Simulation summary

| Compound | Space group | Functional | Result |
|---|---|---|---|
| tetragonal CaMnGe | P4/nmm, No. 129 | r²SCAN | rms displacement along one axis at 0 K (Ca) 0.052 Å; rms displacement along one axis at 0 K (Mn) 0.046 Å; rms displacement along one axis at 0 K (Ge) 0.042 Å |
| monoclinic Sr₂YAgSe₄ | P2/m, No. 10 | r2SCAN+rVV10 | rms displacement along one axis at 0 K (Ag) 0.071 Å; rms displacement along one axis at 0 K (Sr) 0.044 Å; rms displacement along one axis at 0 K (Y) 0.042 Å; rms displacement along one axis at 0 K (Se) 0.044 Å |
| CaAl2O4 | P21/m | r²SCAN | rms displacement along one axis at 0 K (Ca) 0.045 Å; rms displacement along one axis at 0 K (Al) 0.041 Å; rms displacement along one axis at 0 K (O) 0.049 Å |
| Ti7SiN8 | Fm-3m | r²SCAN | rms displacement along one axis at 0 K (Ti) 0.039 Å; rms displacement along one axis at 0 K (Si) 0.044 Å; rms displacement along one axis at 0 K (N) 0.049 Å |
| tetragonal V₈N | P4₂/mnm, No. 136 | r²SCAN | rms displacement along one axis at 0 K (V) 0.040 Å; rms displacement along one axis at 0 K (N) 0.050 Å |
| Ca4Se3S | P2/c | r2SCAN+rVV10 | rms displacement along one axis at 0 K (Ca) 0.051 Å; rms displacement along one axis at 0 K (Se) 0.042 Å; rms displacement along one axis at 0 K (S) 0.053 Å |
| cubic Cu₆SnWSe₈ | F-43m, No. 216 | r²SCAN | rms displacement along one axis at 0 K (Cu) 0.051 Å; rms displacement along one axis at 0 K (Sn) 0.038 Å; rms displacement along one axis at 0 K (W) 0.031 Å; rms displacement along one axis at 0 K (Se) 0.042 Å |
| monoclinic LiBaB₃S₆ | Cc, No. 9 | r²SCAN | rms displacement along one axis at 0 K (Li) 0.100 Å; rms displacement along one axis at 0 K (Ba) 0.045 Å; rms displacement along one axis at 0 K (B) 0.065 Å; rms displacement along one axis at 0 K (S) 0.063 Å |
| Ba3Zr2MoO9 | C2/m | r2SCAN+U | rms displacement along one axis at 0 K (Ba) 0.037 Å; rms displacement along one axis at 0 K (Zr) 0.031 Å; rms displacement along one axis at 0 K (Mo) 0.030 Å; rms displacement along one axis at 0 K (O) 0.061 Å |
| Ca2ZrWO6 | P21/c | r2SCAN+U | rms displacement along one axis at 0 K (Ca) 0.049 Å; rms displacement along one axis at 0 K (Zr) 0.032 Å; rms displacement along one axis at 0 K (W) 0.026 Å; rms displacement along one axis at 0 K (O) 0.057 Å |
| monoclinic CrON | C2/m, No. 12 | r²SCAN | rms displacement along one axis at 0 K (Cr) 0.034 Å; rms displacement along one axis at 0 K (O) 0.050 Å; rms displacement along one axis at 0 K (N) 0.047 Å |
| cubic NiCu₇ | Fm-3m, No. 225 | r²SCAN | rms displacement along one axis at 0 K (Ni) 0.041 Å; rms displacement along one axis at 0 K (Cu) 0.041 Å |
| trigonal MnGeTeO₆ | P312, No. 149 | r2SCAN+U | rms displacement along one axis at 0 K (Mn) 0.045 Å; rms displacement along one axis at 0 K (Ge) 0.034 Å; rms displacement along one axis at 0 K (Te) 0.028 Å; rms displacement along one axis at 0 K (O) 0.052 Å |
| cubic Hf₄CN₃ | Pm-3m, No. 221 | r²SCAN | rms displacement along one axis at 0 K (Hf) 0.027 Å; rms displacement along one axis at 0 K (C) 0.050 Å; rms displacement along one axis at 0 K (N) 0.050 Å |
| monoclinic Bi₇O₅F₁₁ | C2, No. 5 | r²SCAN | rms displacement along one axis at 0 K (Bi) 0.032 Å; rms displacement along one axis at 0 K (O) 0.057 Å; rms displacement along one axis at 0 K (F) 0.071 Å |
| trigonal ZnMnIrO₆ | P-31c, No. 163 | r2SCAN+U | rms displacement along one axis at 0 K (Zn) 0.043 Å; rms displacement along one axis at 0 K (Mn) 0.035 Å; rms displacement along one axis at 0 K (Ir) 0.026 Å; rms displacement along one axis at 0 K (O) 0.052 Å |
| MgCdSe2 | I-42d | r2SCAN+rVV10 | rms displacement along one axis at 0 K (Mg) 0.061 Å; rms displacement along one axis at 0 K (Cd) 0.047 Å; rms displacement along one axis at 0 K (Se) 0.046 Å |
| ceria (ceric oxide) | Fm-3m, No. 225 | r²SCAN | rms displacement along one axis at 0 K (Ce) 0.030 Å; rms displacement along one axis at 0 K (O) 0.057 Å |
| tetragonal ordered Hg₀.₂₅Cd₀.₇₅Te | P-4m2, No. 115 | r2SCAN+rVV10 | rms displacement along one axis at 0 K (Hg) 0.049 Å; rms displacement along one axis at 0 K (Cd) 0.049 Å; rms displacement along one axis at 0 K (Te) 0.043 Å |
| monoclinic MgTiSiO₅ | Cc, No. 9 | r²SCAN | rms displacement along one axis at 0 K (Mg) 0.056 Å; rms displacement along one axis at 0 K (Ti) 0.040 Å; rms displacement along one axis at 0 K (Si) 0.040 Å; rms displacement along one axis at 0 K (O) 0.056 Å |
| orthorhombic Fe₃Ni₄ | Immm, No. 71 | r²SCAN | rms displacement along one axis at 0 K (Fe) 0.040 Å; rms displacement along one axis at 0 K (Ni) 0.040 Å |
| triclinic LiMn(CO₃)₂ | P-1, No. 2 | r2SCAN+U | rms displacement along one axis at 0 K (Li) 0.098 Å; rms displacement along one axis at 0 K (Mn) 0.040 Å; rms displacement along one axis at 0 K (C) 0.050 Å; rms displacement along one axis at 0 K (O) 0.057 Å |
| CuAu-ordered GaSb₀.₅As₀.₅ | P-4m2, No. 115 | r2SCAN+rVV10 | rms displacement along one axis at 0 K (Ga) 0.044 Å; rms displacement along one axis at 0 K (Sb) 0.037 Å; rms displacement along one axis at 0 K (As) 0.041 Å |
| In2SeS2 | I41md | r2SCAN+rVV10 | rms displacement along one axis at 0 K (In) 0.046 Å; rms displacement along one axis at 0 K (Se) 0.059 Å; rms displacement along one axis at 0 K (S) 0.056 Å |
| orthorhombic CrH₂C₄PO₄ | Cmce, No. 64 | r2SCAN+rVV10 | rms displacement along one axis at 0 K (Cr) 0.047 Å; rms displacement along one axis at 0 K (H) 0.153 Å; rms displacement along one axis at 0 K (C) 0.068 Å; rms displacement along one axis at 0 K (P) 0.060 Å; rms displacement along one axis at 0 K (O) 0.087 Å |
| orthorhombic Ca₂BN₂H | Pnma, No. 62 | r²SCAN | rms displacement along one axis at 0 K (Ca) 0.050 Å; rms displacement along one axis at 0 K (B) 0.059 Å; rms displacement along one axis at 0 K (N) 0.063 Å; rms displacement along one axis at 0 K (H) 0.143 Å |
| β-iron tetraphosphide | - | r²SCAN | rms displacement along one axis at 0 K (Fe) 0.034 Å; rms displacement along one axis at 0 K (P) 0.042 Å |
| cubic CaCu₃Ga₂Ta₂O₁₂ | Pn-3, No. 201 | r²SCAN | rms displacement along one axis at 0 K (Ca) 0.051 Å; rms displacement along one axis at 0 K (Cu) 0.039 Å; rms displacement along one axis at 0 K (Ga) 0.035 Å; rms displacement along one axis at 0 K (Ta) 0.026 Å; rms displacement along one axis at 0 K (O) 0.053 Å |
| CuInCr4S8 | F-43m | r²SCAN | rms displacement along one axis at 0 K (Cu) 0.049 Å; rms displacement along one axis at 0 K (In) 0.037 Å; rms displacement along one axis at 0 K (Cr) 0.042 Å; rms displacement along one axis at 0 K (S) 0.047 Å |
| monoclinic RbAgZrSeS₂ | P2₁/m, No. 11 | r2SCAN+rVV10 | rms displacement along one axis at 0 K (Rb) 0.053 Å; rms displacement along one axis at 0 K (Ag) 0.047 Å; rms displacement along one axis at 0 K (Zr) 0.040 Å; rms displacement along one axis at 0 K (Se) 0.045 Å; rms displacement along one axis at 0 K (S) 0.051 Å |
| tetragonal ThFeAsN | P4/nmm, No. 129 | r²SCAN | rms displacement along one axis at 0 K (Th) 0.028 Å; rms displacement along one axis at 0 K (Fe) 0.046 Å; rms displacement along one axis at 0 K (As) 0.042 Å; rms displacement along one axis at 0 K (N) 0.054 Å |
| kagome-staircase manganese(II) orthovanadate | - | r2SCAN+U | rms displacement along one axis at 0 K (Mn) 0.045 Å; rms displacement along one axis at 0 K (V) 0.038 Å; rms displacement along one axis at 0 K (O) 0.059 Å |